| compound | symmetry | case | theory | binding energy (positive if they attract) (Fermi level at the host's own trapped hole's level) [eV] | binding energy (positive if they attract) (Fermi level at mid-gap) [eV] | binding energy (positive if they attract) (Fermi level at the conduction band's bottom) [eV] | binding energy (positive if they attract) (between neutral defects) [eV] |
|---|---|---|---|---|---|---|---|
| monoclinic HfO2 | P21/c | Zr on Hf's site next to interstitial Cu | DFT-HSE06 | 0.08 | 0.02 | 0.09 | 0.14 |